Ru$_{3}$Nb$_{3}$Ge$_{2}$Si (P31m, #157) was studied in r2SCAN, where its plasma frequency equals 2.78 eV, its rms Fermi velocity equals 2.67 ×10⁵ m/s, its resistivity times mean free path equals 18.0 ×10⁻¹⁶ Ω m², its lowest plasma frequency equals 1.95 eV, its highest plasma frequency equals 3.96 eV and its resistivity times mean free path along best axis equals 9.40 ×10⁻¹⁶ Ω m².

Within r2SCAN, Li2Au5Cd (I4/mmm) is found to have a plasma frequency of 7.68 eV, a rms Fermi velocity of 11.5 ×10⁵ m/s, a resistivity times mean free path of 10.0 ×10⁻¹⁶ Ω m², a lowest plasma frequency of 7.57 eV, a highest plasma frequency of 7.74 eV and a resistivity times mean free path along best axis of 9.78 ×10⁻¹⁶ Ω m².

Within r2SCAN, SrIr3Ga4 (P4/mmm) is found to have a plasma frequency of 4.39 eV, a rms Fermi velocity of 5.38 ×10⁵ m/s, a resistivity times mean free path of 14.8 ×10⁻¹⁶ Ω m², a lowest plasma frequency of 4.20 eV, a highest plasma frequency of 4.49 eV and a resistivity times mean free path along best axis of 13.8 ×10⁻¹⁶ Ω m².

CuV$_{2}$Sb$_{3}$ (P-4m2, #115) was studied in r2SCAN, where its plasma frequency equals 2.76 eV, its rms Fermi velocity equals 5.01 ×10⁵ m/s, its resistivity times mean free path equals 34.9 ×10⁻¹⁶ Ω m², its lowest plasma frequency equals 1.39 eV, its highest plasma frequency equals 3.24 eV and its resistivity times mean free path along best axis equals 26.1 ×10⁻¹⁶ Ω m².

PtLaSiN (P4/nmm, #129) was studied in r2SCAN, where its plasma frequency equals 3.51 eV, its rms Fermi velocity equals 4.68 ×10⁵ m/s, its resistivity times mean free path equals 19.6 ×10⁻¹⁶ Ω m², its lowest plasma frequency equals 3.43 eV, its highest plasma frequency equals 3.67 eV and its resistivity times mean free path along best axis equals 16.9 ×10⁻¹⁶ Ω m².

Within r2SCAN, GaPdNiMg (F-43m, #216) is found to have a plasma frequency of 7.06 eV, a rms Fermi velocity of 7.46 ×10⁵ m/s and a resistivity times mean free path of 7.59 ×10⁻¹⁶ Ω m².

Within r2SCAN+rVV10, C8H7Cl4N2O2 (P21/m) is found to have a plasma frequency of 1.12 eV, a rms Fermi velocity of 3.48 ×10⁵ m/s, a resistivity times mean free path of 136 ×10⁻¹⁶ Ω m², a lowest plasma frequency of 0.06 eV, a highest plasma frequency of 1.92 eV and a resistivity times mean free path along best axis of 45.9 ×10⁻¹⁶ Ω m².

GaNi$_{2}$Ge (P2$_{1}$, #4) was studied in r2SCAN, where its plasma frequency equals 3.99 eV, its rms Fermi velocity equals 4.20 ×10⁵ m/s, its resistivity times mean free path equals 14.6 ×10⁻¹⁶ Ω m², its lowest plasma frequency equals 3.78 eV, its highest plasma frequency equals 4.13 eV and its resistivity times mean free path along best axis equals 13.6 ×10⁻¹⁶ Ω m².

Cr$_{3}$CsF$_{9}$ (P6/mmm, #191) was studied in r2SCAN+U, where its plasma frequency equals 1.90 eV, its rms Fermi velocity equals 4.45 ×10⁵ m/s, its resistivity times mean free path equals 61.0 ×10⁻¹⁶ Ω m², its lowest plasma frequency equals 0.34 eV, its highest plasma frequency equals 3.25 eV and its resistivity times mean free path along best axis equals 20.8 ×10⁻¹⁶ Ω m².

Within r2SCAN, SnRh$_{2}$Ca$_{6}$ (Immm, #71) is found to have a plasma frequency of 1.92 eV, a rms Fermi velocity of 3.19 ×10⁵ m/s, a resistivity times mean free path of 49.1 ×10⁻¹⁶ Ω m², a lowest plasma frequency of 1.23 eV, a highest plasma frequency of 2.59 eV and a resistivity times mean free path along best axis of 31.7 ×10⁻¹⁶ Ω m².

Ir$_{2}$CaK$_{3}$O$_{9}$ (P6$_{3}$/mmc, #194) was studied in r2SCAN, where its plasma frequency equals 0.59 eV, its rms Fermi velocity equals 0.72 ×10⁵ m/s, its resistivity times mean free path equals 120 ×10⁻¹⁶ Ω m², its lowest plasma frequency equals 0.28 eV, its highest plasma frequency equals 0.69 eV and its resistivity times mean free path along best axis equals 87.8 ×10⁻¹⁶ Ω m².

Within r2SCAN, ditantalum silicide (Ta$_{2}$Si) (Pnma, #62) is found to have a plasma frequency of 3.52 eV, a rms Fermi velocity of 5.03 ×10⁵ m/s, a resistivity times mean free path of 20.9 ×10⁻¹⁶ Ω m², a lowest plasma frequency of 2.97 eV, a highest plasma frequency of 3.84 eV and a resistivity times mean free path along best axis of 17.4 ×10⁻¹⁶ Ω m².